Calculated properties

We ran r2SCAN on Rb2U3NpO12 (R-3m) and found that its volume of the unit cell (hexagonal axes, Z = 3) is 1034 Å³.

We ran PBE on NaCl-type NaH and found that its volume of the unit cell (8 atoms) is 112.7 Å³.

When K2NiAs2 (Cmcm) is calculated with PBE, the volume of the unit cell (20 atoms) is 567.0 Å³.

When Li2Pd2Sn (R-3m) is calculated with PBE, the volume of the unit cell (hexagonal axes, Z = 3) is 239.8 Å³ and the volume per atom is 15.99 Å³.

When Y5Mn2Te2 (Cmcm) is calculated with r²SCAN+rVV10, the volume of the unit cell is 947.5 Å³, the number of formula units Z is 4 and the volume per atom is 26.32 Å³.

We ran r2SCAN on Zr2ON2 (Iba2) and found that its volume of the unit cell is 1046 Å³ and its number of atoms in the cell is 80.

When MnFe4Ni3 (C2) is calculated with PET-OMat-S (machine-learned potential), the volume of the unit cell (16 atoms) is 176.3 Å³ and the volume per atom is 11.02 Å³.

We ran r²SCAN+D3 on skippenite (Bi2TeSe2) (R-3m) and found that its volume of the unit cell (hexagonal axes, 15 atoms) is 463.9 Å³ and its volume per atom is 30.93 Å³.

When LiBeCr4O8 (F-43m) is calculated with r²SCAN+U, the volume of the unit cell is 521.4 Å³ and the number of atoms in the cell is 56.

We ran r²SCAN+U on MoO3 (Pnma) and found that its volume of the unit cell is 451.5 Å³, its number of formula units Z is 8 and its volume per atom is 14.11 Å³.

When Co4In3Ni3 (P3m1) is calculated with HSE06 (remark: doubtful: it relaxed to a cell whose proportions differ from the given one's by over 8%), the volume of the unit cell (10 atoms) is 156.6 Å³.

When Mg3ZnTe4 (I-42m) is calculated with PBEsol, the volume of the unit cell is 511.3 Å³ and the number of formula units Z is 2.

When half-Heusler ZrCoSb (F-43m) is calculated with PBEsol, the volume of the unit cell (Z = 4) is 218.6 Å³.

We ran PET-OMat-S (machine-learned potential) on ZrMoN2 (P-6m2) and found that its volume of the unit cell (Z = 1) is 51.46 Å³ and its volume per atom is 12.86 Å³.

When V7Al (Cmmm) is calculated with N12, the volume of the unit cell (Z = 2) is 209.7 Å³ and the volume per atom is 13.11 Å³.

When SrHfO3 (Ima2) is calculated with SevenNet-l3i5 (machine-learned potential), the volume of the unit cell (20 atoms) is 305.1 Å³.

We ran revTPSS on WC-type NbN and found that its volume of the unit cell (2 atoms) is 21.67 Å³ and its volume per atom is 10.83 Å³.

When WP2 (P63/mmc) is calculated with PBEsol+SOC, the volume of the unit cell is 97.73 Å³, the number of atoms in the cell is 6 and the volume per atom is 16.29 Å³.

We ran r2SCAN on GaAl3As2Sb2 (Cm) and found that its volume of the unit cell is 415.4 Å³ and its number of formula units Z is 2.

We ran r2SCAN on Ni5P (C2/m) and found that its volume of the unit cell (Z = 4) is 251.8 Å³ and its volume per atom is 10.49 Å³.

When Zr4Pd3Sn4 (P-43m) is calculated with r2SCAN, the volume of the unit cell (11 atoms) is 245.5 Å³ and the volume per atom is 22.32 Å³.

We ran r²SCAN+rVV10 on BaCdF4 (C2/c) and found that its volume of the unit cell (24 atoms) is 414.0 Å³.

When Ba2Zr3O8 (C2/m) is calculated with r²SCAN+rVV10, the volume of the unit cell is 428.5 Å³ and the number of atoms in the cell is 26.

When NbWS2Se2 (P3m1) is calculated with r²SCAN+D3(BJ), the volume of the unit cell is 238.7 Å³ and the number of formula units Z is 2.

When Mo4Mn5CrCo2 (C2/m) is calculated with HSE06, the volume of the unit cell (Z = 2) is 285.1 Å³.

We ran PBEsol on Li3Zr3PdPt2Ga3 (Imm2) and found that its volume of the unit cell is 369.2 Å³, its number of formula units Z is 2 and its volume per atom is 15.38 Å³.

We ran PBEsol on RbIrTe2 (R-3m) and found that its volume of the unit cell (hexagonal axes) is 342.4 Å³ and its number of formula units Z is 3.

We ran r2SCAN on HfTaV4 (F-43m) and found that its volume of the unit cell (24 atoms) is 373.2 Å³.

We ran r²SCAN+rVV10 on BaAuP (P6_3/mmc) and found that its volume of the unit cell (6 atoms) is 152.1 Å³ and its volume per atom is 25.35 Å³.

When Zr6VGa2 (P-62m) is calculated with r2SCAN, the volume of the unit cell is 186.8 Å³ and the number of formula units Z is 1.

We ran MACE-MPA-0 (machine-learned potential) on ordered AlP0.5Sb0.5 (R3m) and found that its volume of the unit cell (hexagonal axes) is 296.6 Å³, its number of atoms in the cell is 12 and its volume per atom is 24.72 Å³.

When BaPb3-type YAl3 is calculated with PET-OMat-S (machine-learned potential), the volume of the unit cell (hexagonal axes) is 702.4 Å³ and the number of atoms in the cell is 36.